Calculated properties

Sc4C2Bi (space group R-3m, #166) / r²SCAN / CIELAB lightness L* 72 / color coordinate a* 1 / b* (CIELAB color) 8 / CIELAB chroma C* 8
Ga5InMg7 (space group Imm2, #44) / r²SCAN / CIELAB lightness L* 93 / color coordinate a* 1 / b* (CIELAB color) 0.00 / CIELAB chroma C* 1
Sn3Ti5O (space group P6_3/mcm, #193) / r²SCAN / CIELAB lightness L* 75 / color coordinate a* 2 / b* (CIELAB color) 2 / CIELAB chroma C* 3
In5RhMg8 (space group I-4, #82) / r²SCAN / CIELAB lightness L* 91 / color coordinate a* 0.00 / b* (CIELAB color) 0.00 / CIELAB chroma C* 0.00
Ag5MgSc6 (space group Immm, #71) / r²SCAN / CIELAB lightness L* 70 / color coordinate a* 2 / b* (CIELAB color) 0.00 / CIELAB chroma C* 2
Zr5TaSi4 (space group P4/m) / r²SCAN / CIELAB lightness L* 75 / color coordinate a* 1 / b* (CIELAB color) 4 / CIELAB chroma C* 4
Rh4Zr3Ge4 (space group Immm, #71) / r²SCAN / CIELAB lightness L* 78 / color coordinate a* -1 / b* (CIELAB color) 3 / CIELAB chroma C* 3
AlZnAu4Mg2 (space group R-3m, #166) / r²SCAN / CIELAB lightness L* 92 / color coordinate a* -3 / b* (CIELAB color) -2 / CIELAB chroma C* 4
La6PdAg5 (space group Cmmm) / r²SCAN / CIELAB lightness L* 75 / color coordinate a* -7 / b* (CIELAB color) 2 / CIELAB chroma C* 7
Fe3Hf2Si (space group P6_3/mmc, #194) / r²SCAN / CIELAB lightness L* 79 / color coordinate a* 2 / b* (CIELAB color) 1 / CIELAB chroma C* 2
Rh2V3 (space group I4/mmm, #139) / r²SCAN / CIELAB lightness L* 84 / color coordinate a* 1 / b* (CIELAB color) 2 / CIELAB chroma C* 2
Ca2NiPtSn4 (space group Amm2) / r²SCAN / CIELAB lightness L* 77 / color coordinate a* 1 / b* (CIELAB color) 1 / CIELAB chroma C* 1
LaAgAl3 (space group I4mm) / r²SCAN / CIELAB lightness L* 81 / color coordinate a* 1 / b* (CIELAB color) 2 / CIELAB chroma C* 2
In2LaSr (space group P2_1/m, #11) / r²SCAN / CIELAB lightness L* 76 / color coordinate a* -2 / b* (CIELAB color) 7 / CIELAB chroma C* 7
Cr23C6-type Co23B6 / r²SCAN / CIELAB lightness L* 82 / color coordinate a* 0.00 / b* (CIELAB color) 3 / CIELAB chroma C* 3
Fe2CeSi2 (space group I4/mmm, #139) / r²SCAN / CIELAB lightness L* 74 / color coordinate a* 0.00 / b* (CIELAB color) 3 / CIELAB chroma C* 3